First-principles data

* monoclinic Ca$_2$N$_2$At (C2/c, #15): r2SCAN unit cell volume (Z = 4) 424.6 Å³
* monoclinic potassium triborate (KB$_3$O$_5$) (P2$_1$/c, #14): r2SCAN unit cell volume (108 atoms) 1302 Å³
* cubic AuK$_4$Cl$_3$ (Pm-3m, #221): N12-SX cell volume V (8 atoms) 266.2 Å³
* triclinic copper chromate (CuCrO$_4$) (P-1, #2): r2SCAN+U+rVV10 unit-cell volume (Z = 4) 295.0 Å³, volume per atom 12.29 Å³
* tetragonal NbCuNa$_2$S$_4$ (I-42m, #121): PBEsol cell volume 375.3 Å³, number of atoms in the cell 16, volume per atom 23.45 Å³
* orthorhombic BeLiCl$_3$ (C222$_1$, #20): r2SCAN0 cell volume V (Z = 4) 428.2 Å³
* trigonal In$_5$CaN$_2$ (P-3m1, #164): r2SCAN+rVV10 volume of the conventional unit cell (Z = 2) 318.4 Å³, volume per atom 19.90 Å³
* rhombohedral Mn$_3$PO$_7$ (R3m, #160): PBE+U conventional cell volume (hexagonal axes) 405.6 Å³, number of atoms in the cell 33
* hexagonal ordered Mg$_{0.75}$Cd$_{0.25}$O (P-6m2, #187): LDA unit-cell volume 95.50 Å³, number of atoms in the cell 8, volume per atom 11.94 Å³
* rhombohedral Ba$_4$O$_3$ (R-3m, #166): r2SCAN volume of the conventional unit cell (hexagonal axes, 21 atoms) 550.8 Å³
* cubic Cu$_3$AgLi$_4$F$_{12}$ (Im-3, #204): r2SCAN+U unit cell volume 398.0 Å³, number of formula units Z 2, volume per atom 9.950 Å³
* hexagonal PbInLa$_6$Ge (P-6, #174): r2SCAN volume of the conventional unit cell 295.0 Å³, number of atoms in the cell 9